Computed values

orthorhombic Hf5Ti2CuAl (space group Cmmm, no. 65), partner: MgO(001)
functional: DFT-r2SCAN
r²SCAN work of adhesion Wad with MgO(001): 1.87 J/m^2